DFT results

CuMg<sub>2</sub>GaSe<sub>4</sub> in #121, bands: r2scan, direction: fastest, kelvin: 300, field: 100, length: 50 / Monte Carlo on r2SCAN's valleys / peak electron drift velocity 1.51 10⁷ cm/s / electron drift velocity under an applied field of 100 kV/cm 1.05 10⁷ cm/s / electron ⟨v⟩ over the first 50 nm travelled at F = 100 kV/cm 2.43 10⁷ cm/s
NiAs-type MgTe, bands: hse06, direction: fastest, kelvin: 300, field: 100, length: 50 / ensemble Monte Carlo (on r2SCAN's valleys corrected by HSE06) (remark: with couplings borrowed from higher states) / peak electron drift velocity 1.31 10⁷ cm/s / field strength at which the electron drift velocity rises to 90% of its maximum 65 kV/cm / threshold field E<sub>th</sub> for peak electron velocity 87 kV/cm / relative decrease in electron velocity between the peak-velocity field and twice that field 25 % / electron drift velocity under an applied field of 100 kV/cm 1.28 10⁷ cm/s / average electron energy at 100 kV/cm 0.457 eV